First-principles data

Within CHGNet 0.3.0 (machine-learned potential), Cd$_3$PtGa$_3$Ge$_2$ (space group P$\bar{6}$2m, hexagonal) is found to have an average volume per atom of 20 Å^3/atom.

Within DFT-r2SCAN, a neutral B vacancy in MnFe3B4 (space group Pm) (site 1a at 0.77 0 0.64, B-rich) is found to have a defect formation energy (no ionic relaxation) of 0.92 eV and a net magnetic moment change Δμ of -0.2 Bohr magnetons.

amorphous Si91Mg9 oxynitride with 36% N was studied in a learned potential, where its mass per unit volume equals 2.617 g/cc, its number density n equals 78.641 atoms/nm³ and its average cation coordination number equals 4.049.

Within r2SCAN+rVV10, K$_2$NaP (space group P6$_3$/mmc, hexagonal) is found to have an effective mass of electrons in the (001) plane of 0.19 m0 and a c-axis electron effective mass of 0.21 m0.

Neutral Sc on the In site in ScInN$_2$ (space group C2/c, monoclinic) (32-atom cell) was studied in r2SCAN+D3(BJ)-ATM, where its theoretical largest gap near E$_F$ equals 1.920 eV and its theoretical HOMO-LUMO gap equals 1.920 eV.

V$_2$CuGa (space group P4/mmm, tetragonal) was studied in DFT-r2SCAN, where its absorption cross section per unit volume of a small sphere in water from 400 to 700 nm equals 10 μm²/μm³ and its absorption cross section per unit volume of a small sphere in water from 700 to 1350 nm equals 5.3 μm²/μm³.

Mg$_5$NiAg$_4$ (space group P4/mmm, tetragonal) was studied in DFT-r2SCAN, where its real part of the dielectric function at 633 nm equals -11 and its imaginary permittivity ε″ at 633 nm equals 16.

Ir$_4$Zn$_5$ (space group I4/mmm, tetragonal) was studied in DFT-r2SCAN, where its imaginary dielectric function ε$_2$ (interband only) at 3 eV equals 17 and its imaginary dielectric function ε$_2$ (interband only) at 5 eV equals 9.3.